Computed values

InLi5O4 (space group C2/m, no. 12) by r²SCAN+D3(BJ) -> average high-frequency dielectric constant 3.232, orientationally averaged refractive index in the long-wavelength limit 1.798